DFT results

1. Sc2ZnHfO6 in R3: MACE-MPA-0+D3(BJ) (machine-learned potential) Voigt–Reuss–Hill shear modulus 61.97 GPa, VRH-averaged elastic modulus E 164.6 GPa, elastic stiffness c11 273.4 GPa, elastic stiffness c12 140.9 GPa, elastic stiffness c13 102.8 GPa, elastic stiffness c33 214.6 GPa
2. InP in Cmc21: PET-OMAD-S (machine-learned potential) Voigt–Reuss–Hill shear modulus 29.94 GPa, VRH-averaged elastic modulus E 77.64 GPa, Poisson's ratio (Hill) 0.297, longitudinal acoustic velocity (polycrystalline average) 4.663 km/s, polycrystalline transverse sound velocity 2.507 km/s, Debye characteristic temperature from elastic data 283.5 K [measured: InP (F-43m): shear modulus = 34 GPa, Young's modulus = 86 GPa, longitudinal speed of sound = 4.99 km/s, Debye temperature = 321 K; InP (zincblende, F-43m): Poisson's ratio = 0.369 (300 K, stress and strain within {111} plane; derived from measured elastic constants, ultrasonic wave velocity), transverse speed of sound = 3.1 km/s (300 K)]
3. SbAsBi6 in R3m: BLYP+D3(BJ)+SOC Voigt–Reuss–Hill shear modulus 15.53 GPa, VRH-averaged elastic modulus E 40.68 GPa, Poisson's ratio (Hill) 0.310, longitudinal acoustic velocity (polycrystalline average) 2.514 km/s, polycrystalline transverse sound velocity 1.320 km/s, Debye characteristic temperature from elastic data 135.9 K
4. ScLaRu2Sn2 in P4mm: MACE-MPA-0 (machine-learned potential) Voigt–Reuss–Hill shear modulus 18.11 GPa, VRH-averaged elastic modulus E 49.35 GPa, elastic stiffness c11 119.2 GPa, elastic stiffness c12 51.50 GPa, elastic stiffness c13 37.02 GPa, elastic stiffness c33 71.72 GPa
5. GaAlAs2 in P2/m: DFT-r2SCAN Voigt–Reuss–Hill shear modulus 42.28 GPa, VRH-averaged elastic modulus E 105.0 GPa, Poisson's ratio (Hill) 0.242, H_V (empirical estimate) 6.385 GPa, longitudinal acoustic velocity (polycrystalline average) 5.332 km/s
6. WMoIrCu in Pmm2: PET-OMat-S (machine-learned potential) Voigt–Reuss–Hill shear modulus 93.82 GPa, VRH-averaged elastic modulus E 250.9 GPa, Poisson's ratio (Hill) 0.337, longitudinal acoustic velocity (polycrystalline average) 5.001 km/s, polycrystalline transverse sound velocity 2.479 km/s, Debye characteristic temperature from elastic data 339.2 K
7. InAl5PAs5 in Pmm2: DFT-r2SCAN Voigt–Reuss–Hill shear modulus 43.03 GPa, VRH-averaged elastic modulus E 108.4 GPa, Poisson's ratio (Hill) 0.260, H_V (empirical estimate) 6.498 GPa, longitudinal acoustic velocity (polycrystalline average) 5.838 km/s
8. GaTaO4 in Cmmm: SevenNet-l3i5 (machine-learned potential) Voigt–Reuss–Hill shear modulus 86.94 GPa, VRH-averaged elastic modulus E 225.3 GPa, Poisson's ratio (Hill) 0.295, longitudinal acoustic velocity (polycrystalline average) 6.234 km/s, polycrystalline transverse sound velocity 3.359 km/s, Debye characteristic temperature from elastic data 497.4 K
9. Zr3Sb4 in I4/mmm: PET-OMAD-S (machine-learned potential) Voigt–Reuss–Hill shear modulus 58.43 GPa, VRH-averaged elastic modulus E 142.2 GPa, elastic stiffness c11 140.6 GPa, elastic stiffness c12 87.10 GPa, elastic stiffness c13 38.96 GPa, elastic stiffness c33 146.6 GPa
10. CsK2RbAu2P2 in Pm: DFT-PBEsol Voigt–Reuss–Hill shear modulus 7.97 GPa, VRH-averaged elastic modulus E 21.33 GPa, highest phonon frequency at q = 0 for the cell used in the calculation 312.5 cm^-1, ΔH_mix relative to Cs3RbAu2P2 (Pm) and K3RbAu2P2 (Pm) 10.41 meV atom⁻¹, Poisson's ratio (Hill) 0.338, longitudinal acoustic velocity (polycrystalline average) 2.493 km/s
11. PbHg2MgTe3S in P1: PET-MAD-S 1.6 (machine-learned potential) Voigt–Reuss–Hill shear modulus 7.12 GPa, VRH-averaged elastic modulus E 19.40 GPa, highest phonon frequency at q = 0 for the cell used in the calculation 341.0 cm^-1, Poisson's ratio (Hill) 0.362, longitudinal acoustic velocity (polycrystalline average) 2.256 km/s, polycrystalline transverse sound velocity 1.050 km/s
12. SrLaAgCu in F-43m: PET-OMat-S (machine-learned potential) Voigt–Reuss–Hill shear modulus 19.29 GPa, VRH-averaged elastic modulus E 50.19 GPa, elastic stiffness c11 65.97 GPa, elastic stiffness c12 29.99 GPa, elastic stiffness c44 20.21 GPa, Poisson's ratio (Hill) 0.301
13. Au2CdGeTe4 in Amm2: MACE-MPA-0 (machine-learned potential) Voigt–Reuss–Hill shear modulus 7.17 GPa, VRH-averaged elastic modulus E 20.18 GPa, Poisson's ratio (Hill) 0.407, longitudinal acoustic velocity (polycrystalline average) 2.595 km/s, polycrystalline transverse sound velocity 1.028 km/s, Debye characteristic temperature from elastic data 107.8 K
14. Sr3Mg2Au3Sn in Amm2: PET-OMAD-S (machine-learned potential) Voigt–Reuss–Hill shear modulus 17.03 GPa, VRH-averaged elastic modulus E 45.45 GPa, Poisson's ratio (Hill) 0.335, longitudinal acoustic velocity (polycrystalline average) 3.045 km/s, polycrystalline transverse sound velocity 1.518 km/s, Debye characteristic temperature from elastic data 172.3 K
15. MnCu4ZnAlGa in P4/mmm: MACE-MPA-0 (machine-learned potential) Voigt–Reuss–Hill shear modulus 29.26 GPa, VRH-averaged elastic modulus E 80.71 GPa, elastic stiffness c11 171.8 GPa, elastic stiffness c12 51.94 GPa, elastic stiffness c13 115.9 GPa, elastic stiffness c33 124.3 GPa
16. Co2TaAl in P4/mmm: PET-OMat-S (machine-learned potential) Voigt–Reuss–Hill shear modulus 80.95 GPa, VRH-averaged elastic modulus E 212.7 GPa, elastic stiffness c11 276.6 GPa, elastic stiffness c12 136.3 GPa, elastic stiffness c13 152.3 GPa, elastic stiffness c33 281.1 GPa